Calculated properties

| formula | symmetry | functional | result |
|---|---|---|---|
| TaWGe₂Si₂ | No. 99 | MACE-MPA-0 (machine-learned potential) | unit-cell volume (Z = 1) 89.10 Å³; volume per atom 14.85 Å³ |
| LiNbO3-type zinc tin trioxide | No. 161 | r²SCAN+rVV10 | unit-cell volume (hexagonal axes, Z = 6) 335.1 Å³ |
| ZrVCo₄Si₄ | No. 12 | GGA-PBEsol | cell volume V 254.0 Å³; number of atoms in the cell 20; volume per atom 12.70 Å³ |
| PrNiB2 | Amm2 | GGA-PBEsol | cell volume (8 atoms) 109.8 Å³ |
| Pd₈Zr | No. 139 | EAM (force field) | cell volume V (Z = 2) 283.1 Å³; volume per atom 15.73 Å³ |
| rock-salt stannous selenide | No. 225 | HSE | unit cell volume 216.9 Å³; number of formula units Z 4 |
| Sn₇C | No. 25 | SevenNet-l3i5 (machine-learned potential) | cell volume V (8 atoms) 240.1 Å³; volume per atom 30.01 Å³ |
| Ba4BiSe3 | Pm-3m | r²SCAN+rVV10 | cell volume V 307.0 Å³; number of atoms in the cell 8 |
| Co₂V₂SiGe | No. 115 | GGA-PBEsol | volume of the conventional unit cell (6 atoms) 78.90 Å³; volume per atom 13.15 Å³ |
| Cu₃Pt | No. 166 | MEAM (force field) | unit-cell volume (hexagonal axes, 24 atoms) 310.7 Å³ |
| PdAcP | No. 187 | r²SCAN | unit cell volume (Z = 1) 68.58 Å³; volume per atom 22.86 Å³ |
| CsSnCl₃ (caesium tin chloride) | No. 197 | r²SCAN+rVV10 | unit cell volume (Z = 8) 1361 Å³; volume per atom 34.03 Å³ |
| YLiSe₂ | No. 166 | PET-OMAD-S (machine-learned potential) | cell volume V (hexagonal axes) 266.6 Å³; number of formula units Z 3 |
| Sn₃S₂Se₄ | No. 156 | PBE+D3(BJ) | cell volume (9 atoms) 219.9 Å³ |
| C₁₀H₆Cl₂N₂O₄ | No. 2 | HSE06+D3 | unit cell volume (Z = 1) 288.7 Å³ |
| Co4B3 | C2/c | PET-OMat-S (machine-learned potential) | unit cell volume 231.5 Å³; number of atoms in the cell 28 |